First-principles data

| crystal | space group | method | remark | result |
|---|---|---|---|---|
| TaNb<sub>4</sub> | I4/m, no. 87 | PBEsol | - | unit-cell volume 175.3 Å³; number of formula units Z 2 |
| Ca<sub>2</sub>Cu<sub>2</sub>P<sub>2</sub>H | P-6m2, no. 187 | r2SCAN | - | unit-cell volume (7 atoms) 111.6 Å³; volume per atom 15.94 Å³ |
| magnesium indium telluride | I-4, no. 82 | PBEsol | - | unit-cell volume (Z = 2) 483.1 Å³ |
| Cs<sub>2</sub>ZnBe<sub>2</sub>Te<sub>4</sub> | Ibam, no. 72 | r²SCAN+rVV10 | - | unit-cell volume (36 atoms) 1138 Å³; volume per atom 31.61 Å³ |
| TaNbMo2 | Fm-3m | MACE-MPA-0 (machine-learned potential) | - | unit-cell volume 270.8 Å³; number of formula units Z 4 |
| cubic caesium tin chloride | - | r2SCAN | - | unit-cell volume 173.1 Å³; number of atoms in the cell 5 |
| YBi<sub>2</sub>O<sub>4</sub>Br | P4/mmm, no. 123 | r2SCAN | - | unit-cell volume (8 atoms) 139.4 Å³ |
| ordered LaNi<sub>2</sub>Sn<sub>0.5</sub>Ge<sub>1.5</sub> | P-4m2, no. 115 | r2SCAN | - | unit-cell volume 178.3 Å³; number of atoms in the cell 10; volume per atom 17.83 Å³ |
| Ag<sub>2</sub>MgSnS<sub>4</sub> | I-42m, no. 121 | r2SCAN | - | unit-cell volume 381.1 Å³; number of formula units Z 2 |
| ordered GeZr<sub>0.5</sub>Ti<sub>0.5</sub>O<sub>3</sub> | Amm2, no. 38 | PBE | - | unit-cell volume 274.8 Å³; number of atoms in the cell 20 |
| Co<sub>4</sub>Ni<sub>5</sub>Pt | Amm2, no. 38 | PBEsol | doubtful: it relaxed to a cell whose proportions differ from the given one's by over 8% | unit-cell volume (Z = 2) 218.6 Å³ |
| dipotassium triselenide | Cmc2<sub>1</sub>, no. 36 | PBEsol | - | unit-cell volume (Z = 4) 583.6 Å³ |
| Sr<sub>2</sub>MnZrO<sub>6</sub> | Fm-3m, no. 225 | r²SCAN+U | - | unit-cell volume 496.4 Å³; number of atoms in the cell 40; volume per atom 12.41 Å³ |
| NiP<sub>2</sub>Se<sub>7</sub> | C2/c, no. 15 | r²SCAN+rVV10 | - | unit-cell volume (40 atoms) 1204 Å³ |
| Cu<sub>2</sub>HgSiSe<sub>4</sub> | I-4, no. 82 | PET-OMat-S (machine-learned potential) | - | unit-cell volume (Z = 2) 373.4 Å³; volume per atom 23.34 Å³ |
| Mn<sub>2</sub>MoS<sub>2</sub>Se<sub>4</sub> | P3m1, no. 156 | rVV10 | - | unit-cell volume (9 atoms) 177.9 Å³; volume per atom 19.77 Å³ |
| Co<sub>4</sub>Ni<sub>2</sub>Al<sub>9</sub> | R3, no. 146 | r2SCAN | - | unit-cell volume (hexagonal axes, 45 atoms) 601.9 Å³ |
| hexagonal lanthanum oxysulphide | P-3m1, no. 164 | r2SCAN | - | unit-cell volume 99.35 Å³; number of atoms in the cell 5 |
| YAgO<sub>3</sub> | R-3c, no. 167 | r2SCAN | - | unit-cell volume (hexagonal axes, Z = 6) 376.4 Å³ |
| ErAu2 | I4/mmm | r2SCAN | - | unit-cell volume (Z = 2) 121.4 Å³ |
| Mg4SnSi3N8 | R3m | PBE | - | unit-cell volume (hexagonal axes) 568.9 Å³; number of atoms in the cell 48; volume per atom 11.85 Å³ |
| YClBr2 | C2/m | PET-MAD-S 1.6+D3(BJ) (machine-learned potential) | - | unit-cell volume (16 atoms) 540.8 Å³; volume per atom 33.80 Å³ |
| ordered Mg<sub>0.2</sub>Zn<sub>0.8</sub>Se | I-4, no. 82 | r2SCAN | - | unit-cell volume 468.2 Å³; number of atoms in the cell 20 |
| Ti5Rh4Cd7 | P4/mmm | r2SCAN | - | unit-cell volume (16 atoms) 283.7 Å³ |
| InAuSb<sub>2</sub> | P3m1, no. 156 | PBEsol | - | unit-cell volume 124.2 Å³; number of formula units Z 1 |
| SnSi2 | P3m1 | PW91 | - | unit-cell volume (Z = 4) 302.5 Å³ |
| Mg2SSe | P3m1 | PBEsol | - | unit-cell volume (4 atoms) 97.05 Å³ |
| CuMn<sub>4</sub>InSe<sub>8</sub> | F-43m, no. 216 | r2SCAN | - | unit-cell volume (56 atoms) 1244 Å³ |
| MoPt<sub>2</sub>Cu | Cmmm, no. 65 | EAM (force field) | - | unit-cell volume 114.6 Å³; number of formula units Z 2 |
| CuMo<sub>7</sub> | P4/mmm, no. 123 | PET-MAD-S 1.6 (machine-learned potential) | - | unit-cell volume (8 atoms) 121.7 Å³ |
| Cs<sub>2</sub>LiInCl<sub>6</sub> | P4/mmm, no. 123 | revPBE+D3(BJ) | - | unit-cell volume 294.1 Å³; number of formula units Z 1 |
| EuTl<sub>3</sub> | Pm-3m, no. 221 | MACE-MPA-0 (machine-learned potential) | - | unit-cell volume (4 atoms) 119.9 Å³; volume per atom 29.99 Å³ |